First-principles data

Compound; Space group; System; experimental value; Method; Remark; Result
Ga2 O1 Sc2 Y2; I4/mmm, #139; -; -; r²SCAN; -; volume per atom 20.3 Å³/atom
C12H12MnN10O2S2; P21/c; -; -; r2SCAN+rVV10; -; theoretical band gap 1.27 eV
S2 Se4 Sn3; P-3m1, #164; -; -; HSE12s; -; theoretical Eg (direct) 1.810 eV
CaIrGe3; I4mm; (001) surface, ending in Ca over Ge and, on the other side, ending in Ir over 2 Ge; -; r²SCAN; -; "surface energy averaged over both terminations 1.38 J m-2; mean surface stress (fxx + fyy)/2 (tension positive) 0.9 N/m"
Ce2 Cu1 Tc3; C2/m, #12; -; -; r²SCAN; -; "ε1 at 633 nm -5.8; imaginary part of the dielectric constant at a wavelength of 633 nm 36"
schafarzikite-type zinc antimonite; -; Sn_Sb, at the defect's most favorable μ limit; -; r2SCAN with HSE06 band edges; -; "defect formation energy at the valence band maximum (q = 0) 1.65 eV; defect formation energy at the valence band maximum (q = -1) 3.15 eV"
Cu1 Nb1 Pt5; P4/mmm, #123; -; -; r²SCAN; -; D(EF) 0.88 per eV per atom
Ir1 K1 P1; P4/nmm, #129; -; -; r2SCAN+rVV10; -; "Ir-5d N(EF) per eV per Ir atom 0.32; P-3p N(EF) per eV per P atom 0.37"
Na4 Np1 O5; I4/m, #87; -; -; r2SCAN+U; -; "Vzz at the Na nucleus 1.37 ×10²¹ V/m²; EFG asymmetry (Na) 0.18; unsigned quadrupole coupling constant (QCC) of Na 3.44 MHz; maximum sodium nuclear quadrupole resonance (NQR) frequency 1.73 MHz"
Mo1 Pt3; Pmmn, #59; -0.8% (100) biaxial strain; -; MEAM (force field); -; min. optical phonon freq. at Γ (imag. as negative) 59.40 cm^-1
Li4Sr3SnGeN6; Cm; -; -; AM05; -; theoretical band gap 1.91 eV
La1 P1 Rh2 Sb1; P4/nmm, #129; -; -; r²SCAN; -; "imaginary part of the interband dielectric function at 0.5 eV 44; imaginary part of the interband dielectric function at 0.75 eV 32; imaginary part of the interband dielectric function at 1 eV 23; imaginary part of the interband dielectric function at 1.25 eV 20; imaginary part of the interband dielectric function at 1.5 eV 21; imaginary part of the interband dielectric function at 2 eV 16"
beta′-molybdenum trioxide(001) surface; P2_1/c, #14; -; -; the study of adsorption in HSE06+D4 (starting from r2SCAN's structures); -; adsorption energy of hydrogen from HSE06 with the D4 dispersion correction -0.79 eV
Hf2 N6 Ta1 V3; R32, #155; at the lattice parameters of Hf2TaNb3N6; -; GGA-PBEsol; -; electronic DOS in a window of about ±0.4 eV centered on the Fermi energy 0.489 states/eV per atom
Ru3 Ta1; P-6m2, #187; dilute Te dopant; -; r²SCAN; "it replaces Ta; with a chemical potential of -1.07 eV for the replaced atom"; impurity solution energy relative to its pure element -0.31 eV
Ba4 Ca1 O15 Zr5; P4/mmm, #123; -; -; r²SCAN; -; ΔEf -3.56 eV/atom
Hg1 Mg1 P4 Sn2; I-4, #82; La_Hg; -; DD-RSH-CAM; -; "(+/0) donor level above the valence band 1.38 eV; (+/0) donor level below the conduction band 0.00 eV"
Cu2 Mo3 Se4; P-1, #2; -; -; r²SCAN; -; D(EF) 0.41 per eV per atom
F5 Ni3 O1; Amm2, #38; -; -; r2SCAN+U shifted to the HSE06 gap; -; "theoretical onset–gap separation (E_onset − E_gap) 0.30 eV; lowest photon energy with direct absorption coefficient α_dir ≥ 10 μm⁻¹ 3.36 eV; α at 589 nm (direct transitions only) 0.00 per μm; ideal solar cell efficiency η (thickness L = 0.5 μm, direct absorption) 5.3 %"
ZnCd5SeSTe4; P3m1; 2 + 2 superlattice; -; PET-OMat-S+D3(BJ) (machine-learned potential); -; ΔEf -0.42 eV/atom
CuGa3P2Se2; P-4m2; -; -; HSE; -; "theoretical minimum direct band gap 1.63 eV; theoretical band gap including spin-orbit coupling 1.58 eV"
bixbyite indium oxide; -; Ga_In–Zn_In pair; -; HSE; -; "pair binding energy for (Ga_In-Zn_In)× from Ga_In× + Zn_In× (isolated defects minus complex) 0.19 eV; pair binding energy for (Ga_In-Zn_In)′ from Ga_In× + Zn_In′ (isolated defects minus complex) 0.00 eV"
Au3 Cu2 Pt1; C2/m, #12; -; -; r²SCAN; -; average interband contribution to Im(ε) in the 800–2500 nm range 36
gadolinium hexaboride; Pm-3m, #221; -; C44 42 GPa (single crystal, 200 K, ultrasonic); GGA-PBEsol; -; "C33 479 GPa; C44 50.0 GPa; C66 50.0 GPa"